Computed values

Formula, Symmetry, System, measured, Functional, Remark, Result
SrAu4Al2, I4/mmm, -, -, r2SCAN meta-GGA, -, plasma frequency 5.47 eV; rms Fermi velocity 8.44 ×10⁵ m/s; resistivity times mean free path 14.6 ×10⁻¹⁶ Ω m²; lowest plasma frequency 4.90 eV; highest plasma frequency 5.73 eV; resistivity times mean free path along best axis 13.0 ×10⁻¹⁶ Ω m²
MgZn2Al3, Cmmm, -, -, DFT (PBEsol), -, lowest optical phonon at the zone centre (negative if imaginary) 89.75 cm⁻¹
FeI2Br, Imm2, -, -, r²SCAN+U+rVV10, -, electron mass (along a) 0.95 m_e; electron mass (along c) 1.1 m_e; electron mass (along b) 7.7 m_e
Ge3Te4, R-3m, -, -, r2SCAN meta-GGA, -, volume 29.9 Å³/atom
Ba3In3Ga2, P6_3/mmc, "N_i^{0}, 32-atom supercell, referenced to the pure elements", -, HSE06 hybrid DFT, doubtful: it includes the strain energy of another functional's geometry, formation energy 0.20 eV
Ag5Sn, R32, -, -, HSE12s, "doubtful: the k-mesh, or the interpolation on it, may be too coarse", density of states within about 0.2 eV of the Fermi level 0.254 states/eV per atom
Sc3Zr3RuTe2, P-62m, -, -, r2SCAN meta-GGA, -, resistivity times mean free path along worst axis 47.9 ×10⁻¹⁶ Ω m²
amorphous HfO2, -, Na on Hf's site, -, HSE06 hybrid DFT, this method failed its lab check; a learned potential made the glass, standard deviation over sites of the transition level above valence band (-1/-2) 0.18 eV; standard deviation over sites of the transition level above valence band (-2/-3) 0.20 eV; standard deviation over sites of the transition level above valence band (-1/-3) 0.06 eV
CuZnP2O7, C2, "F substituting for O (site 1 of 4), 1 in 28", -, BEEF-vdW, -, net spin moment of the cell 3 μB
ScPt–AlGaN2(0001) interface, -, -, -, r²SCAN with HSE06 band edges, this method failed its lab check, electron barrier 2.23 eV; hole barrier 1.95 eV
PdGa5, P21/m, -, -, r2SCAN meta-GGA, -, plasma frequency 5.17 eV; rms Fermi velocity 9.07 ×10⁵ m/s; resistivity times mean free path 17.6 ×10⁻¹⁶ Ω m²; lowest plasma frequency 4.34 eV; highest plasma frequency 5.79 eV; resistivity times mean free path along best axis 14.0 ×10⁻¹⁶ Ω m²
Rh3Co2, R-3m, -, -, optPBE-vdW, -, density of states within about 0.2 eV of the Fermi level 1.433 states/eV per atom; spin polarisation near the Fermi level -13.97 %; largest spin moment on one atom 1.732 μB
Mo2AlGe3, P1, -, -, r2SCAN meta-GGA, -, mean Bader basin volume (Mo) 17.0 Å³; mean Bader basin volume (Al) 7.5 Å³; mean Bader basin volume (Ge) 16.1 Å³
YV2Ge2, I4/mmm, -, -, r2SCAN meta-GGA, -, nearest neighbours (Ge–Ge) 2.51 Å; nearest neighbours (V–Ge) 2.54 Å; nearest neighbours (Y–Ge) 3.04 Å
Co2P3O10, P-1, -, -, r²SCAN+U, -, bulk modulus 46 GPa
amorphous Ge0.46Te0.14S0.4, -, -, -, r²SCAN+rVV10, a learned potential made the glass; this method failed its lab check; its conductivities tend to be low, Allen-Feldman thermal conductivity at 300 K 0.210 W/(m K); thermal diffusivity at 300 K 0.143 mm²/s
ZrRhBi, F-43m, on the lattice of ZrRhSb, -, DFT (PBEsol), -, theoretical band gap 1.12 eV
LaYO2Se, P2_1/m, -, -, r2SCAN meta-GGA, -, electronic permittivity 4.98; ionic permittivity 11.6; refractive index 2.23; birefringence 0.108; reflectance below the gap 0.145; electronic polarisability 13.8 Å³ per formula unit
Cs2CuBr4, Pnma, -, -, r²SCAN+rVV10, -, electron mass (along c) 12 m_e; electron mass (along b) 40 m_e
Ag2HgSnTe2S2, C2, -, -, r²SCAN+rVV10, -, mean Bader charge (Ag) 0.30 e; mean Bader charge (Hg) 0.35 e; mean Bader charge (Sn) 1.18 e; mean Bader charge (Te) -0.29 e; mean Bader charge (S) -0.78 e
Mn3N, P-6m2, -, Mn3N (phase not stated): formation enthalpy -31.2 kcal/mol (298 K), DFT (PBEsol), -, formation energy -0.25 eV/atom
AgIrF5, C2/c, -, -, r2SCAN meta-GGA, -, energy above hull 22 meV/atom; cohesive energy 3.59 eV/atom; density 6.26 g/cm³; formation energy with spin-orbit coupling -1.554 eV/atom
Al4C2SeS, I-4, Mg_Al, -, HSE06 hybrid DFT, -, transition level above valence band (0/-1) 0.84 eV; transition level below conduction band (0/-1) 1.45 eV
Zn2P2Se6, R-3, -, -, r²SCAN+rVV10, without LO-TO splitting, highest zone-center phonon 482 cm-1